Simulation summary

RbGdTe4 (space group P4/nbm)
functional: HSE06
theoretical band gap: 0.76 eV